First-principles data

Calculations on AgAlSe2(101)/TiO2(110) [P4_2/mnm] with r²SCAN+rVV10 yield a separation work of 0.88 J/m^2, a shortest nearest-neighbor distance across the interface of 1.84 Å and an interface dipole of 1.10 eV.
With hybrid DFT (HSE06), we obtain for a pair made of Si at the Hf position and Y at the Hf position in monoclinic HfO2 [P2_1/c] (remark: some electrons of Si_Hf–Y_Hf(-3) may be the host's own; some electrons of Si_Hf(-2) may be the host's own) a binding energy for (Si(Hf)–Y(Hf))[3-] formed from Si(Hf)[2-] + Y(Hf)[-] (positive = bound) of -0.15 eV.
Calculations on a Sb vacancy in ordered In0.75Al0.25Sb [P-43m] with r²SCAN+rVV10 with HSE06 band edges (remark: further charges may be stable) yield an E_ZPL (hole capture, initial charge 0) of 0.43 eV, a structural relaxation energy after a defect of charge 0 captures a hole of 0.34 eV, an avg. phonon energy (h⁺ capture at q = 0) of 8 meV, a lower bound to the Huang-Rhys S factor for hole capture at a centre in charge state 0 of 42.3 and a classical hole capture barrier (q = 0) of 0.01 eV.
Calculations on BaAg2PdF6 [C2/m] with DFT (r2SCAN) yield an electric field gradient Vzz at Ag of 7.32 ×10²¹ V/m², a quadrupole asymmetry parameter for silver of 0.37, an electric field gradient Vzz at Ba of -7.28 ×10²¹ V/m², a quadrupole asymmetry parameter for barium of 0.21, a size of the Ba NMR quadrupolar coupling CQ of 41.5 MHz and a highest nuclear quadrupole resonance frequency of barium of 20.9 MHz.
Calculations on a neutral U-on-W antisite defect in U2W [I4/mmm] (27-atom cell, W-rich) with PET-OMat-S (machine-learned potential) yield an E_f of -0.04 eV.
Calculations on ordered MgSnSe1.5Te0.5 [Cm] (-1% biaxial strain in the (100) plane) with hybrid DFT (HSE06) yield a computed min. direct gap of 1.088 eV.
With DFT (r2SCAN), we obtain for Al2VW5 [P-4m2] a N(EF) of 0.32 per eV per atom.
With DFT (r2SCAN), we obtain for La3Ga2Si4 [C2/m] a volume per atom of 22.3 Å³/atom.
With r²SCAN+rVV10, we obtain for AsMgPSi [I2_12_12_1] a shear modulus μ of 34 GPa and a Young's modulus of elasticity of 89 GPa.
With DFT (r2SCAN), we obtain for Ca2O6RhSb [P2_1/c] a F_vib including zero-point energy at 50 K of 65 meV atom⁻¹, a F_vib including zero-point energy at 100 K of 64 meV atom⁻¹, a F_vib including zero-point energy at 200 K of 56 meV atom⁻¹, a F_vib including zero-point energy at 298 K of 41 meV atom⁻¹, a F_vib including zero-point energy at 600 K of -43 meV atom⁻¹ and a F_vib including zero-point energy at 1000 K of -210 meV atom⁻¹.
Calculations on O6Sc2Se [P321] with DFT (r2SCAN) yield an E_above_hull of 31 meV atom⁻¹, an E_coh per atom of 5.51 eV atom⁻¹ and a density of 4.42 g/cm3.
Calculations on a ScVO4(100)/InGaSb2(100) [zincblende (110)] junction with r²SCAN+rVV10 with HSE06 band edges yield a band offset VBM(film) − VBM(substrate) of -4.02 eV and a band offset CBM(film) − CBM(substrate) of 0.01 eV.
With DFT (LDA), we obtain for K2TiF4Cl2 [C2/m] (remark: doubtful) a CBM effective mass of 6.45 m_0.
With r²SCAN+rVV10 shifted to the HSE06 gap, we obtain for C13H15NO5 [P-1] an absorption threshold for vertical transitions at α = 1 μm⁻¹ of 3.50 eV, a computed energy difference ΔE (absorption onset minus band gap) of 0.09 eV, an absorption threshold for vertical transitions at α = 10 μm⁻¹ of 3.53 eV, a direct contribution to the absorption coefficient at 589 nm of 0.00 per μm and an ideal PCE at 0.5 μm absorber thickness (direct transitions only) of 1.2 %.
With r²SCAN+rVV10, we obtain for monoclinic GaS2Tl [C2/c] a linear pressure coefficient of Eg of -88.3 meV/GPa, a computed V(dE_g/dV) of 3.50 eV, a computed hydrostatic deformation potential of the lowest direct gap (dE/d ln V) of 3.41 eV and a bulk modulus B of 39.6 GPa.
With DFT (r2SCAN), we obtain for CsMo2NdO8 [P-3m1] (remark: 4f levels left out) an E_above_hull of 45 meV atom⁻¹ and a density of 3.69 g/cm3.
Calculations on hexagonal Li3P [P63/mmc] with hybrid DFT (HSE06) yield a computed min. direct gap of 2.82 eV.
With HSE06 with spin–orbit coupling, we obtain for holes in As2Se2S [R3m] a peak τ-scaled power factor σS²/τ at 300 K of 28 ×10¹⁰ W/(m K² s), a peak τ-scaled power factor σS²/τ at 600 K of 59 ×10¹⁰ W/(m K² s) and a peak τ-scaled power factor σS²/τ at 900 K of 83 ×10¹⁰ W/(m K² s).
With HSE06 with spin–orbit coupling, we obtain for p-type carriers in Li6N4W [P4_2/nmc] a maximum power factor divided by relaxation time at 300 K with a Seebeck coefficient magnitude of at least 100 μV/K of 10 ×10¹⁰ W/(m K² s).
Calculations on MnNa3S8Y3 [R-3m] with DFT (r2SCAN) yield an ab-plane hole mass of 0.73 m_0 and a c-axis hole effective mass of 8.5 m_0.
Calculations on AlMn8Ti3 [P3m1] with DFT (r2SCAN) yield a computed band-gap energy of 0.00 eV.
Calculations on NdS2 [P2_1/c] with DFT (r2SCAN) yield a max. phonon frequency of 406 cm^-1, a mean phonon frequency of 193 cm^-1, a θD (from mean phonon frequency) of 370 K, a largest gap in the vibrational density of states (VDOS) of 82 cm^-1, an energy of zero-point lattice vibrations of 35.8 meV atom⁻¹ and a cV(298 K) of 0.330 J/(g K).
Calculations on Ba2O6PrRu [Fm-3m] with DFT (r2SCAN) yield a total magnetic moment without the 4f contribution of 0.00 μB per formula unit.
Calculations on BaNiIn2 [Cmcm] with DFT (r2SCAN) yield a ΔHf of -0.40 eV atom⁻¹.
Calculations on LaNi4Rh [Cmmm] with DFT (r2SCAN) yield a computed band-gap energy of 0.00 eV.
With r²SCAN+rVV10 shifted to the HSE06 gap, we obtain for Cl6CsHgSc [P312] an absorption threshold for vertical transitions at α = 1 μm⁻¹ of 4.13 eV, a computed energy difference ΔE (absorption onset minus band gap) of 0.06 eV, an absorption threshold for vertical transitions at α = 10 μm⁻¹ of 4.87 eV, a direct contribution to the absorption coefficient at 589 nm of 0.00 per μm and an ideal PCE at 0.5 μm absorber thickness (direct transitions only) of 0.0 %.
With r²SCAN+rVV10, we obtain for Ba3Bi6Se13Sr [P2_1/m] an electric field gradient Vzz at Sr of 1.74 ×10²¹ V/m², a quadrupole asymmetry parameter for strontium of 0.49, a size of the Sr NMR quadrupolar coupling CQ of 12.8 MHz and a highest nuclear quadrupole resonance frequency of strontium of 2.10 MHz.
Calculations on conduction electrons in Ga2HgSe2 [R-3m] with HSE06 with spin–orbit coupling yield a 900 K Seebeck coefficient when doped to 1e+18 carriers per cubic centimeter of -609 uV/K, a 900 K Seebeck coefficient when doped to 1e+19 carriers per cubic centimeter of -412 uV/K, a 900 K Seebeck coefficient when doped to 1e+20 carriers per cubic centimeter of -226 uV/K and a 900 K Seebeck coefficient when doped to 1e+21 carriers per cubic centimeter of -96 uV/K.
Calculations on As2CoLaRh [P4/nmm] with DFT (r2SCAN) yield a ΔHf of -0.93 eV atom⁻¹.
With PET-OMat-S+D3(BJ) (machine-learned potential), we obtain for ordered In0.5Ga0.25Al0.25Sb0.5As0.5 [P1] a longitudinal acoustic velocity (polycrystalline average) of 4.129 km s⁻¹, a transverse elastic wave velocity in the polycrystal of 2.277 km s⁻¹ and an elastic Debye temperature θD of 247.3 K.
With DFT (r2SCAN), we obtain for ZrTi2AuN [P4/mmm] an interband contribution to ε2 at 3 eV of 11 and an interband contribution to ε2 at 5 eV of 7.2.
Calculations on Y6Ir2Sn [Immm] with DFT (r2SCAN) yield an interband contribution to ε2 at 0.5 eV of 52, an interband contribution to ε2 at 0.75 eV of 41, an interband contribution to ε2 at 1 eV of 29, an interband contribution to ε2 at 1.25 eV of 28, an interband contribution to ε2 at 1.5 eV of 23 and an interband contribution to ε2 at 2 eV of 19.